First-principles data

GGA-PBEsol run on TiRu3Al2 intermetallic (No. 164) finished: density of states within about 0.2 eV of the Fermi level = 0.597 states/eV per atom, shear modulus (Hill average) = 112.4 GPa, Young's modulus (Hill average) = 289.1 GPa, elastic constant C11 = 379.9 GPa, elastic constant C12 = 149.6 GPa, elastic constant C13 = 145.8 GPa
LDA run on NbC (columbium carbide) (No. 225), on the lattice of VC finished: density of states within about 0.2 eV of the Fermi level = 0.279 states/eV per atom, mean Fermi velocity = 9.683 10⁵ m/s
r²SCAN run on LuPO3 (R-3c) finished: density of states within about 0.2 eV of the Fermi level = 0.650 states/eV per atom
GGA-PBE run on cubic ReO3 (Pm-3m), +2.4% biaxial strain in the (001) plane (remark: doubtful) finished: density of states within about 0.2 eV of the Fermi level = 0.231 states/eV per atom
GGA-PBEsol run on ordered Hf0.5Zr0.5Ni3 (No. 187), +1% uniaxial strain along [11-20] finished: density of states within about 0.2 eV of the Fermi level = 0.272 states/eV per atom
r²SCAN+D3(BJ)-ATM run on AgCu2Al (P-6m2) finished: density of states within about 0.2 eV of the Fermi level = 0.346 states/eV per atom, mean Fermi velocity = 9.537 10⁵ m/s
GGA-PBE run on WVC2 (Pmm2) finished: density of states within about 0.2 eV of the Fermi level = 0.729 states/eV per atom, mean Fermi velocity = 2.939 10⁵ m/s
LDA run on Nb (columbium) (No. 229) finished: density of states within about 0.2 eV of the Fermi level = 1.440 states/eV per atom, mean Fermi velocity = 5.868 10⁵ m/s
GGA-PBEsol run on SrAl4 (I4/mmm) finished: density of states within about 0.2 eV of the Fermi level = 0.256 states/eV per atom, Drude plasma energy (mean over directions) = 4.389 eV, Drude plasma energy (in the basal plane) = 5.045 eV, resistivity times mean free path, ρλ (mean over directions) = 20.39 10⁻¹⁶ Ω m², resistivity times mean free path, ρλ (in the basal plane) = 15.99 10⁻¹⁶ Ω m²
r²SCAN run on AlB2-type yttrium diboride, +1% uniaxial strain along [11-20] finished: density of states within about 0.2 eV of the Fermi level = 0.283 states/eV per atom, mean Fermi velocity = 6.515 10⁵ m/s, Drude plasma energy (mean over directions) = 5.142 eV, resistivity times mean free path, ρλ (mean over directions) = 12.46 10⁻¹⁶ Ω m², energy relative to the unstrained cell = 1.323 meV/atom, uniaxial stress, positive in tension = 3.405 GPa
r²SCAN+rVV10 run on nickel cadmium nitride (Ni3CdN) (No. 221) finished: density of states within about 0.2 eV of the Fermi level = 0.577 states/eV per atom, Drude plasma energy (mean over directions) = 3.572 eV, resistivity times mean free path, ρλ (mean over directions) = 13.76 10⁻¹⁶ Ω m²
GGA-PBEsol run on Ta3NbC4 (P4/mmm) finished: density of states within about 0.2 eV of the Fermi level = 0.308 states/eV per atom, shear modulus (Hill average) = 215.9 GPa, Young's modulus (Hill average) = 534.4 GPa, elastic constant C11 = 611.9 GPa, elastic constant C12 = 277.6 GPa, elastic constant C13 = 123.3 GPa